DFT results

HfScY in #63 was studied in r2SCAN, where its energy above the ground-state hull equals 109 meV per atom, its cohesive energy equals 4.73 eV/atom, its electronic DOS g(E$_{F}$) equals 1.24 per eV per atom, its bare linear specific-heat coefficient γ$_{b}$ equals 8.79 mJ/(mol K²), its ρ equals 6.55 g cm⁻³ and its formation energy with SOC equals 0.107 eV/atom. Within r2SCAN, MnCoNiIn in F-43m is found to have an energy above the ground-state hull of 62 meV per atom, a cohesive energy of 3.91 eV/atom, an electronic DOS g(E$_{F}$) of 0.32 per eV per atom, a bare linear specific-heat coefficient γ$_{b}$ of 3.00 mJ/(mol K²) and a ρ of 8.80 g cm⁻³.